Ru2Nd3Ge2 [Pbcm, #57] by r2SCAN meta-GGA -> cell volume 621.3 Å³, number of atoms in the cell 28
Cd2BeSeTe2 [Imm2, #44] by DFT (PBEsol) -> volume of the conventional unit cell (Z = 2) 331.2 Å³
Al8Cu2Ni5Rh [Cmmm, #65] by DFT (PBEsol) -> volume of the conventional unit cell (Z = 2) 390.9 Å³
CoFeV2Zr2 [P21/m, #11] by r2SCAN meta-GGA -> volume of the unit cell 185.8 Å³, number of atoms in the cell 12
TiMgF6 [Fm-3m, #225] by PET-MAD-S 1.6 (machine-learned potential) -> conventional cell volume (Z = 4) 454.8 Å³
MnKF4 [P2/c, #13] by r²SCAN+rVV10 -> unit cell volume 184.6 Å³, number of formula units Z 2, volume per atom 15.38 Å³
zinc-blende SiGe by r2SCAN meta-GGA -> unit-cell volume 171.3 Å³, number of atoms in the cell 8, volume per atom 21.41 Å³
Li3As [P6/mmm] by DFT (PBE) -> cell volume V (4 atoms) 87.79 Å³
In7P2As2Sb3 [R3m, #160] by DFT (PBEsol) -> unit cell volume (hexagonal axes, 42 atoms) 1261 Å³
hexagonal GeSb4Te7 [P-3m1] by DFT-LDA -> volume of the unit cell 363.6 Å³, number of atoms in the cell 12
ZrS2 [P21/c, #14] by r²SCAN+D3(BJ) -> unit-cell volume (Z = 4) 243.3 Å³, volume per atom 20.27 Å³
AlAgSiS4 [I-4, #82] by N12 -> volume of the conventional unit cell (Z = 2) 301.5 Å³